Simulation summary

1. RbSe8Y5 (C2/m): r2SCAN+rVV10 shifted to the HSE06 gap calculated onset above band gap 0.31 eV, onset of direct absorption at 10 per μm 3.36 eV, direct absorption at 589 nm 0.00 per μm, efficiency of an ideal solar cell 0.5 μm thick by direct absorption 6.1 %
2. PdCoO2(01-15) [R-3m] with an AcH2(111) [Fm-3m] overlayer: r2SCAN+rVV10 work of separation 3.16 J/m², shortest distance across 1.58 Å, contact potential -3.43 eV